| Formula | Space group | Case | Functional | Remark | Result | lab value |
|---|---|---|---|---|---|---|
| Mo$_2$O$_4$(P$_2$O$_7$) | P2$_1$/m | - | G0W0 from r²SCAN | - | calculated band gap by G0W0 4.55 eV | - |
| zinc-blende AlP | F-43m | start: r²SCAN | G0W0 from r²SCAN | - | least direct gap by G0W0 from r2SCAN 4.50 eV; excess of the least direct gap over the band gap by G0W0 from r2SCAN 1.77 eV | smallest direct gap 3.6 eV (298 K, at zone centre) |
| rock salt ThAs | - | - | r²SCAN+rVV10 | - | formation energy -1.60 eV/atom | - |
| K$_2$AuP | Cmcm | - | r2SCAN | - | electronic permittivity by r2SCAN 6.30 | - |
| Ca3Mn5O12 | R3 | - | r2SCAN | - | formation energy -2.44 eV/atom | - |
| W3Ru | Pm-3m | - | r2SCAN | - | calculated band gap 0.00 eV | - |
| Cu$_3$P | P6$_3$/mmc | - | PBEsol | - | density of states within about 0.2 eV of the Fermi level 0.077 states/eV per atom | - |
| Cd2PCl | - | sheet, two layers, turned 180°, Cd over Cl | SevenNet-0+D3(BJ) (machine-learned potential) | - | binding energy of the two layers 0.209 J/m² | - |
| AgMoO$_2$F$_4$ | C2/m | - | r²SCAN+U | - | formation energy -1.93 eV/atom | - |
| CaB2O4 | P21/c | - | r2SCAN | - | calculated band gap 7.24 eV | - |
| TiFeI$_6$ | R3 | - | r²SCAN+rVV10 | doubtful | net magnetic moment 0.50 μB/atom | - |
| HgO | I4/mmm | - | r²SCAN+rVV10 | - | net magnetic moment 0.00 μB/atom | - |
| W$_3$MoSTe$_7$ | Pm | 2D form, 2 layers | PBE+D3(BJ) | - | cleavage energy 0.58 J/m2 | - |
| Tl2SrHfS4 | C2/c | - | DD-r²SCANH with spin-orbit coupling | - | calculated band gap 2.22 eV | - |
| Fe2NiPt2 | C2/m | - | r2SCAN | - | net magnetic moment 1.57 μB/atom | - |
| MgCuAs | P4mm | - | r2SCAN | - | net magnetic moment 0.00 μB/atom | - |